Compound & Space group & Theory & Remark & Result \\
\hline
Fe2Pt2PdNi & Cm, #8 & GGA-PBEsol & another spin order may be lower & net moment per formula unit 7.65 μB \\
La3Se4 & I-43d & r²SCAN & - & magnetic moment 0.00 μB/formula unit \\
Sr2Sn & Pnma, #62 & HSEsol & - & total magnetic moment per formula unit 0.00 μB \\
Cs2BaBr4 & I-42d & r2SCAN+rVV10 & - & magnetic moment 0.00 μB per formula unit \\
VSeTe & P3m1 & PBEsol+SOC & - & net moment per formula unit 1.01 μB \\
AgGaTeSe & I212121, #24 & r2SCAN+rVV10 & - & magnetic moment 0.00 μB/formula unit \\
FeZn7 & Fm-3m & r²SCAN & - & total spin moment 2.51 μB/formula unit \\
Na5Al32Ge4 & P4mm, #99 & r2SCAN+rVV10 & - & total magnetization 0.00 μB per formula unit \\
ZrTiRu2Rh2Al2 & P-4m2, #115 & HSE & - & net magnetic moment 0.00 μB/formula unit \\
BaMgTe2 & I-42d, #122 & r2SCAN+rVV10 & - & total spin moment 0.00 μB per formula unit \\
GeSb2O7 & P42/m, #84 & r2SCAN+rVV10 & - & magnetic moment per formula unit 0.00 μB \\
TiGe2N4 & Fd-3m, #227 & r²SCAN & - & magnetic moment per formula unit 0.00 μB \\
Ti5Mn7H3 & P3, #143 & r²SCAN & - & magnetic moment 9.25 μB/formula unit \\
NaAgF4 & Pnna, #52 & r²SCAN & - & total magnetization 0.00 μB per formula unit \\
TiFeO3 & R3c & GGA-PBE & - & total magnetic moment 0.00 μB/formula unit \\
AuGa & Pnma, #62 & revTPSS & - & total magnetic moment 0.00 μB/formula unit \\
Sc3TcAg2 & P4/mmm & r²SCAN & - & total magnetic moment per formula unit 0.00 μB \\
VIr & Pm-3m, #221 & r²SCAN & - & total magnetic moment 1.90 μB per formula unit \\
Li2SiF6 & P312, #149 & r2SCANh & - & net moment m per formula unit 0.00 μ_B \\
Rb2VO3 & Cmce & r²SCAN & - & net magnetic moment 0.00 μB per formula unit \\
Ba2PbTeO6 & C2/m, #12 & HSE & - & total magnetization 0.00 μB per formula unit \\
PbGeS3 & Cc, #9 & r²SCAN & - & magnetic moment 0.00 μB per formula unit \\
MgAl2SiC3 & P63mc, #186 & r²SCAN & - & magnetic moment 0.00 μB per formula unit \\
NaScF4 & C2/c, #15 & r²SCAN & - & net magnetic moment 0.00 μB/formula unit \\
GeO2 & P-3m1, #164 & GGA-PBE & - & magnetic moment per formula unit 0.00 μB \\
KTi2As2O & P4/mmm, #123 & r²SCAN & the magnetic order is undecided & magnetic moment 0.64 μB per formula unit \\
Cs4(NH2)2S & P4/mbm, #127 & r2SCAN+rVV10 & - & net magnetic moment 0.00 μB/formula unit \\
GeMo7S16 & Cm & r2SCAN+D4 & - & magnetic moment 0.00 μB/formula unit \\
Ba2VN3 & Cc, #9 & r2SCAN+rVV10 & - & net moment 0.00 μB/formula unit \\
Rb3UI2Cl6 & C2/m, #12 & r2SCAN+U & - & total magnetic moment 1.00 μB/formula unit \\
MnZnS2 & P-4m2, #115 & MGGAC & - & magnetic moment 0.00 μB per formula unit \\
MnCl3 & R-3, #148 & r2SCAN+U+rVV10 & - & net moment per formula unit 4.0 μB \\